## triclinic NaP15 (P-1, triclinic), negative charge carriers (e⁻)
HSE06 with spin–orbit coupling results
S (300 K, doping 1e+18 cm⁻³): -560 μV/K
S (300 K, doping 1e+19 cm⁻³): -363 μV/K
S (300 K, doping 1e+20 cm⁻³): -171 μV/K
S (300 K, doping 1e+21 cm⁻³): -48 μV/K

## tetragonal VTaO5 (P4/n, tetragonal), negative charge carriers (e⁻)
r2SCAN with spin–orbit coupling results
S (300 K, doping 1e+18 cm⁻³): -574 μV/K
S (300 K, doping 1e+19 cm⁻³): -377 μV/K
S (300 K, doping 1e+20 cm⁻³): -192 μV/K
S (300 K, doping 1e+21 cm⁻³): -52 μV/K

## triclinic ZnAs2F12 (P-1, triclinic), negative charge carriers (e⁻)
HSE06 with spin–orbit coupling results
S (300 K, doping 1e+18 cm⁻³): -456 μV/K
S (300 K, doping 1e+19 cm⁻³): -262 μV/K
S (300 K, doping 1e+20 cm⁻³): -98 μV/K
S (300 K, doping 1e+21 cm⁻³): -23 μV/K

## monoclinic Zn4P6S18 (C2/m, monoclinic), p-type carriers
r2SCAN with spin–orbit coupling results
S (300 K, doping 1e+18 cm⁻³): 603 μV/K
S (300 K, doping 1e+19 cm⁻³): 405 μV/K
S (300 K, doping 1e+20 cm⁻³): 211 μV/K
S (300 K, doping 1e+21 cm⁻³): 49 μV/K

## tetragonal Hf2Ba3Se7 (I4/mmm, tetragonal), negative charge carriers (e⁻)
HSE06 with spin–orbit coupling results
S (300 K, doping 1e+18 cm⁻³): -402 μV/K
S (300 K, doping 1e+19 cm⁻³): -208 μV/K
S (300 K, doping 1e+20 cm⁻³): -67 μV/K

## Ba2DyBiO6 (Fm-3m), electrons
DFT-HSE06 results
S (300 K, doping 1e+18 cm⁻³): -414 μV/K
S (300 K, doping 1e+19 cm⁻³): -236 μV/K
S (300 K, doping 1e+20 cm⁻³): -119 μV/K
S (300 K, doping 1e+21 cm⁻³): -34 μV/K

## X2-Y2SiO5 (C2/c, monoclinic), p-type carriers
HSE06 with spin–orbit coupling results
S (300 K, doping 1e+18 cm⁻³): 717 μV/K
S (300 K, doping 1e+19 cm⁻³): 519 μV/K
S (300 K, doping 1e+20 cm⁻³): 320 μV/K
S (300 K, doping 1e+21 cm⁻³): 121 μV/K

## tetragonal WInYO6 (P4_2nm, tetragonal), p-type carriers
HSE06 with spin–orbit coupling results
S (300 K, doping 1e+18 cm⁻³): 600 μV/K
S (300 K, doping 1e+19 cm⁻³): 403 μV/K
S (300 K, doping 1e+20 cm⁻³): 213 μV/K
S (300 K, doping 1e+21 cm⁻³): 62 μV/K

## LiMgVO4 (Cmcm), holes
r2SCAN with spin–orbit coupling results
S (300 K, doping 1e+18 cm⁻³): 605 μV/K
S (300 K, doping 1e+19 cm⁻³): 408 μV/K
S (300 K, doping 1e+20 cm⁻³): 221 μV/K
S (300 K, doping 1e+21 cm⁻³): 97 μV/K

## AgIn3Sb2Te2 (P-4m2), electrons
r2SCAN with spin–orbit coupling results
remark: The undoped crystal's own electrons and holes change the coefficient by 10 μV/K or more up to 10¹⁸ per cm³ at 600 K and up to 10¹⁹ at 900 K, and the second set's often at heavier doping and lower temperature too. Those values hang on the gap, and on giving electrons and holes the same relaxation time. r2SCAN usually makes a gap too narrow. HSE06 gives these bands a gap of 0.27 eV
S (300 K, doping 1e+18 cm⁻³): -87 μV/K
S (300 K, doping 1e+19 cm⁻³): -44 μV/K

## Cu2CdSnTe2Se2 (Fmm2), holes
r2SCAN with spin–orbit coupling results
remark: The undoped crystal's own electrons and holes change the coefficient by 10 μV/K or more up to 10¹⁹ per cm³ at 300 K, up to 10²⁰ at 600 K and up to 10²⁰ at 900 K, and the second set's often at heavier doping and lower temperature too. Those values, of which some even have their sign reversed, hang on the overlap, and on giving electrons and holes the same relaxation time. r2SCAN can close a real gap. HSE06 gives these bands a gap of 0.39 eV
S (300 K, doping 1e+18 cm⁻³): -11 μV/K
S (300 K, doping 1e+19 cm⁻³): 46 μV/K
S (300 K, doping 1e+20 cm⁻³): 96 μV/K
S (300 K, doping 1e+21 cm⁻³): 47 μV/K

## NaGaCr2O8 (C2/m), holes
r2SCAN with spin–orbit coupling results
S (300 K, doping 1e+18 cm⁻³): 692 μV/K
S (300 K, doping 1e+19 cm⁻³): 494 μV/K
S (300 K, doping 1e+20 cm⁻³): 298 μV/K
S (300 K, doping 1e+21 cm⁻³): 112 μV/K